- B1 Cr1 N1 O1 (No. 26): HSE06 calculated E_g (direct) 2.43 eV
- Cl6 Sn1 Zr1 (No. 163): r²SCAN+rVV10 energy above the convex hull 9 meV per atom, cohesive energy per atom 3.96 eV/atom, volumetric mass density 3.00 g/cm³, formation energy per atom including spin-orbit coupling -1.794 eV/atom
- SrPb3O4 (P-62c), (10-10) surface: r²SCAN surface energy γ 0.32 J/m²
- (001)-oriented lanthanum silver oxysulfide surface (No. 129), outermost layer a half layer of Ag, subsurface S, from the bulk band edges: r²SCAN E_vac − E_VBM 5.35 eV
- Ba1 Na1 O4 P1 (No. 156): HSE06 calculated bandgap 6.49 eV
- strontium niobium gallium silicate (No. 150): r²SCAN mean atomic volume 13.2 Å³/atom
- Ir1 Zr2 (No. 62): r²SCAN average QTAIM atomic volume of Zr 15.3 Å3, average QTAIM atomic volume of Ir 31.0 Å3
- As4 Be1 Mg1 Si2 (No. 82): HSE06+SOC Seebeck coefficient S of the undoped material at 900 K -232 uV/K
- Bi1 Lu2 Te1 (No. 166): GGA-PBEsol elastic constant C13 53.09 GPa, elastic constant C33 92.53 GPa, elastic constant C44 57.20 GPa, ν_H 0.276, polycrystalline longitudinal sound velocity 3.304 km s⁻¹, isotropic aggregate V_S 1.839 km s⁻¹
- Ge1 Ru2 Sb1 (No. 26): r²SCAN electron-phonon coupling strength λ 0.335, electron mean free path at 300 K 3.705 nm
- O4 Pt1 Ti1 (No. 109), T/K = 300: r²SCAN median mean free path of heat-carrying phonons 57 nm, median group velocity of heat-carrying phonons 3.4 km s⁻¹, median lifetime of heat-carrying phonons 15 ps
- Ba2CrTaO6 (Fm-3m): Hartree-Fock (remark: not the ground state) mean atomic volume 13.5 Å³/atom
- rocksalt terbium monobismuthide: HSE06 intrinsic thermopower at 300 K with a scattering rate proportional to the density of states -1 uV/K, intrinsic thermopower at 600 K with a scattering rate proportional to the density of states -1 uV/K, intrinsic thermopower at 900 K with a scattering rate proportional to the density of states -1 uV/K
- C7H5N3OS (P21/c): r²SCAN+rVV10 magnitude of the S quadrupole coupling constant 35.5 MHz, highest pure quadrupole resonance frequency of sulfur 19.0 MHz
- In0.125Ga0.875Sb/In0.3125Ga0.6875Sb interface, strained to GaSb (001): HSE06+SOC band offset CBM(In0.3125Ga0.6875Sb) − CBM(In0.125Ga0.875Sb) -0.0282 eV, band offset VBM(In0.125Ga0.875Sb) − VBM(In0.3125Ga0.6875Sb) -0.0733 eV, calculated band gap of In0.125Ga0.875Sb 0.453 eV, calculated band gap of In0.3125Ga0.6875Sb 0.351 eV
- Si1 Sn9 (No. 160): PET-MAD-S 1.6 (machine-learned potential) mean atomic volume 33.9 Å³/atom